Simulation summary

Pt2In2Ga (Immm)
functional: r2SCAN
shear modulus of elasticity: 42.9 GPa
E-modulus: 116 GPa
Poisson's ratio: 0.35
density: 12.3 g/cm³
modulus of hydrostatic compression: 127 GPa
universal anisotropy: 1.8

ordered AgInTe1.5S0.5 (C2)
functional: r2SCAN
shear modulus of elasticity: 14 GPa
E-modulus: 39 GPa

Cs2NiPt3Ge4 (C222)
functional: PBEsol
shear modulus of elasticity: 22 GPa
E-modulus: 56 GPa

SrLaAgSn (F-43m)
functional: r2SCAN
shear modulus of elasticity: 23.4 GPa
E-modulus: 59.9 GPa
Poisson's ratio: 0.28
density: 6.20 g/cm³
modulus of hydrostatic compression: 45.9 GPa
universal anisotropy: 0.04

LuYMgSnO6 (P21)
functional: r2SCAN
shear modulus of elasticity: 81 GPa
E-modulus: 208 GPa

spinel Er2MgSe4
functional: r2SCAN+rVV10
shear modulus of elasticity: 21.7 GPa
E-modulus: 58.1 GPa
Poisson's ratio: 0.34
density: 5.91 g/cm³
modulus of hydrostatic compression: 60.5 GPa
universal anisotropy: 0.60

Ta3CSb (Cmcm)
functional: r2SCAN
shear modulus of elasticity: 76.7 GPa
E-modulus: 202 GPa
Poisson's ratio: 0.31
density: 13.9 g/cm³
modulus of hydrostatic compression: 168 GPa
universal anisotropy: 1.0

Ba2GaVN4 (Cmc21)
functional: r2SCAN
shear modulus of elasticity: 17 GPa
E-modulus: 48 GPa

C10H12O14Y2 (P-1)
functional: r2SCAN+rVV10
shear modulus of elasticity: 13.6 GPa
E-modulus: 34.6 GPa
Poisson's ratio: 0.27
density: 2.45 g/cm³
modulus of hydrostatic compression: 20.2 GPa
universal anisotropy: 4.8

Ni6PdPt (P4/mmm)
functional: r2SCAN
shear modulus of elasticity: 85.9 GPa
E-modulus: 226 GPa
Poisson's ratio: 0.32
density: 11.5 g/cm³
modulus of hydrostatic compression: 205 GPa
universal anisotropy: 0.50

Cu12GaSi3 (P4/mmm)
functional: r2SCAN
shear modulus of elasticity: 64.1 GPa
E-modulus: 170 GPa
Poisson's ratio: 0.32
density: 8.10 g/cm³
modulus of hydrostatic compression: 160 GPa
universal anisotropy: 0.69

ZnNiGe2O6 (C2/c)
functional: r2SCAN+U
shear modulus of elasticity: 59.1 GPa
E-modulus: 153 GPa
Poisson's ratio: 0.30
density: 5.54 g/cm³
modulus of hydrostatic compression: 114 GPa
universal anisotropy: 0.92